Computed values

Formula & Space group & Functional & Remark & Result \\
\hline
hexagonal Al$_{2}$BaRh$_{3}$ & P6/mmm & PBEsol+DMFT & doubtful: differences from other cells or methods may come from unequal k-meshes, smearings or other settings & electronic heat capacity coefficient γ 5.874 mJ/(mol K²) \\
tetragonal N$_{4}$NbTi$_{4}$ & I4/m & r2SCAN & - & energy above hull 31 meV/atom; cohesive energy 6.63 eV/atom; states at Fermi level 0.43 per eV per atom; unenhanced Sommerfeld coefficient 9.18 mJ/(mol K²); density 5.89 g/cm³ \\